Computed values

r²SCAN run on FrEuO2 (P63/mmc) finished: unit-cell volume (Z = 2) = 160.9 Å³
r²SCAN run on Sm₂SiO₄Se (Pbcm) finished: unit-cell volume (32 atoms) = 474.9 Å³, volume per atom = 14.84 Å³
PBEsol run on Sr₃RhC₃P₂N (Pm) finished: unit-cell volume (20 atoms) = 408.5 Å³
PET-MAD-S 1.6 (machine-learned potential) run on CdHg2S2Se (Cmc21) finished: unit-cell volume (24 atoms) = 648.5 Å³, volume per atom = 27.02 Å³